compound & space group & system & functional & remark & max. atomic spin moment m$_s$ [μ_B] & experiment \\
\hline
tetragonal BiFeO$_3$ (bismuth ferrite) & P4mm & - & r²SCAN & - & 3.935 & BiFeO3 (R3c): ordered moment 3.8 μB (for Fe, approximate) \\
tetragonal CaNiO$_2$ & P4/mmm & - & PBEsol+SOC & doubtful & 0.376 & - \\
VCl3 & - & sheet & r²SCAN & - & 1.872 & - \\
C14H10Br4FeS9 & P-1 & - & DFT-LDA & - & 3.538 & - \\